Calculated properties

Task: estimate the DFT-r2SCAN result for Mo2C (space group No. 164).
Answer: mass density 9.039 g/cm3, mean NN distance 2.112 Å, a 3.053 Å, unit cell dimension c 4.641 Å and mean distance d_avg of the 3 nearest atoms from the Mo site 2.112 Å
In the lab, it shows a density of 9.06 g/cm³ (Mo2C type, hexagonal, x-ray) and a = 3.002, c = 4.729 Å (Mo2C type, pseudohexagonal).

Q: What does DFT-r2SCAN give for La3Cu2Ga4 (space group Cm)?
A: The number of electrons in occupied 5d states per La atom is 2.2, the La 5d-band center vs. EF (occupied states) is -2.18 eV, the number of electrons in occupied 4f states per La atom is 0.2, the La 4f-band center vs. EF (occupied states) is -1.45 eV, the number of electrons in occupied 3d states per Cu atom is 9.7 and the Cu 3d-band center vs. EF (occupied states) is -2.96 eV.

Q: What does DFT-r2SCAN give for V5Ge3B (space group No. 193) (non-spin-polarized)?
A: The enthalpy of formation is -0.50 eV/atom.

Q: What does DFT-r2SCAN give for the (201) surface of YIrSi (space group No. 62)?
A: The electron work function is 3.57 eV.

Task: estimate the DFT-r2SCAN result for HfTiInC (space group No. 164).
Answer: Hf 5d PDOS at EF (states/eV/Hf atom) 0.33, Ti 3d PDOS at EF (states/eV/Ti atom) 0.55, In 5s PDOS at EF (states/eV/In atom) 0.030, In 5p PDOS at EF (states/eV/In atom) 0.10 and C 2p PDOS at EF (states/eV/C atom) 0.024

Q: What does r2SCAN+rVV10 shifted to the HSE06 gap give for K3NaMgCl6 (space group R-3c)?
A: The static refractive index n(0) is 1.61, the electronic part of the relative permittivity (εel) is 2.58, the RI at 589 nm is 1.62, the double refraction at long wavelengths is 0.002, the refractive-index anisotropy at 589 nm is 0.002 and the Abbe value is 52.

Q: What does DFT-r2SCAN give for Ca3Au9Sn2 (space group Immm)?
A: The Bader partial charge averaged over Ca sites is 1.49 e, the Bader partial charge averaged over Au sites is -0.63 e and the Bader partial charge averaged over Sn sites is 0.60 e.

Task: estimate the MS0 result for CdMg7S6Se2 (space group No. 156) (+2% (0001) biaxial strain).
Answer: hole effective mass mh* harmonically averaged over directions 0.729 m_0

Q: What does r2SCAN+rVV10 give for RbLi2(NH2)3 (space group Cmcm)?
A: The electron mass parallel to the c-axis is 0.42 m_0, the electron effective mass along the a axis is 0.50 m_0 and the effective mass of electrons along the crystallographic b axis is 0.57 m_0.

Q: What does r2SCAN+rVV10 give for the (101) surface of Al2SbAs (space group No. 122) (outermost layer a half layer of Al, subsurface Sb, from the bulk band edges)?
A: The surface IP is 5.08 eV.

Task: estimate the r2SCAN+U result for spinel CdFe2O4 (space group Fd-3m).
Answer: B/G 3.34, longitudinal acoustic velocity 6.44 km s⁻¹, S-wave velocity VS 2.98 km s⁻¹, average speed of sound 3.36 km s⁻¹, Debye temperature TD 438 K and lower limit of lattice thermal conductivity 1.3 W m⁻¹ K⁻¹

Q: What does r2SCAN+rVV10 with HSE06 band edges give for Mg on Si's site in Cu2MgSiTe4 (space group I-42m)?
A: The N_unpaired (q = -1) is 1 and the N_unpaired (q = -2) is 0.00.

Q: What does DFT-r2SCAN give for LiSr4Pt6AlF36 (space group No. 1)?
A: The total magnetic moment per atom is 0.00 Bohr magnetons per atom.

Task: estimate the DFT-r2SCAN result for SrLaMgTaO6 (space group No. 216).
Answer: E_above_hull 56 meV atom⁻¹, cohesive energy Ec 6.59 eV/atom, mass density 6.96 g/cm3 and formation enthalpy with spin-orbit coupling -3.347 eV/atom

Task: estimate the r2SCAN-L result for a Hf dopant on a Sc site in Sc4Rh7Ge6 (space group No. 229) (1/8 substitution) (remark: doubtful: it includes the strain energy of another functional's geometry).
Answer: ΔE_sub 0.38 eV

Task: estimate the DFT-r2SCAN result for Mg3IrGa3 (space group No. 12).
Answer: unscreened intraband plasma energy 4.96 eV, unscreened plasma energy (minimum over polarisation directions) 3.25 eV, position of the lowest plasmon resonance 14.51 eV, −ε1/ε2 at 633 nm 0.55, opaque-surface solar absorptance α_sol 32 % and visible light transmittance of a 10 nm film 26 %

Task: estimate the DFT-r2SCAN result for Ca2TaWO6 (space group No. 11).
Answer: mean atomic spin moment of tungsten including its induced spin density 2.62 μ_B

Task: estimate the DFT-r2SCAN result for AcGaF6 (space group No. 166).
Answer: electron band mass 0.49 m_0

Q: What does DFT-r2SCAN give for Li4Re3O8 (space group No. 166)?
A: The largest magnetic moment from the spin density integrated over an atomic sphere is 0.49 μ_B and the min E(other magnetic orders) − min E(altermagnetic orders) is -2.7 meV per magnetic atom.

Task: estimate the SevenNet-0 (machine-learned potential) result for KGeO3 (space group No. 99) (remark: doubtful: the cell is unstable against strain in DFT).
Answer: bulk modulus 71 GPa

Task: estimate the r2SCAN+rVV10 result for RhSi (110) on BP (110) (remark: this method failed a lab check: work of separation).
Answer: ideal work of separation 2.11 J/m^2

Q: What does DFT-r2SCAN give for TaCrC (space group No. 123)?
A: The cell volume per atom is 11.9 A^3/atom.

Task: estimate the DFT-r2SCAN result for MgAs2 (space group No. 98).
Answer: electron band mass 0.16 m_0

Q: What does DFT-r2SCAN give for B4TeO8 (space group No. 15)?
A: The frequency of the strongest IR mode is 886 cm⁻¹, the intensity of the strongest IR band is 2816 km/mol, the total infrared absorption intensity is 14975 km/mol and the highest polar LO phonon frequency is 1342 cm⁻¹.